{"compound": "orthorhombic RaSrAuSi3", "space_group": "Fmmm, orthorhombic", "system": "(1 1 0) facet", "method": "r²SCAN", "surface energy per unit area [J/m^2]": 0.72}
{"compound": "monoclinic Cu2CdSnSeS3", "space_group": "Cm, monoclinic", "system": "(0 1 0) facet, outermost layer CuS, subsurface CdSnSeS", "method": "r²SCAN", "surface energy per unit area [J/m^2]": 0.58}
{"compound": "orthorhombic Ir2Si", "space_group": "Pnma, orthorhombic", "system": "(0 0 1) facet", "method": "r²SCAN", "surface energy per unit area [J/m^2]": 2.16}
{"compound": "orthorhombic Ca3Zr2O7", "space_group": "Cmcm, orthorhombic", "system": "(0 0 1) facet", "method": "r²SCAN", "surface energy per unit area [J/m^2]": 1.16}
{"compound": "trigonal ZnGe2F6", "space_group": "P-3, trigonal", "system": "(0001) facet", "method": "r²SCAN", "surface energy per unit area [J/m^2]": 0.02}
{"compound": "monoclinic V3CrCoB4", "space_group": "Cm, monoclinic", "system": "(1 1 2) facet, spin-paired calculation", "method": "r²SCAN", "surface energy per unit area [J/m^2]": 3.24}
{"compound": "Y2BiInS6", "space_group": "Ibca", "system": "(011) surface", "method": "r²SCAN", "surface energy per unit area [J/m^2]": 0.54}
{"compound": "orthorhombic Ca2ZrO4", "space_group": "Pbam, orthorhombic", "system": "(1 1 1) facet, outermost layer 2 O, subsurface CaO", "method": "r²SCAN", "surface energy per unit area [J/m^2]": 1.17}